hexagonal Y2Co6Al3B (space group P-6m2) by LDA (remark: doubtful) => magnetization M 0.00 μ_B/atom
KBaMn4Cu2As5 (space group I4mm) by r²SCAN => magnetization M 0.00 μ_B/atom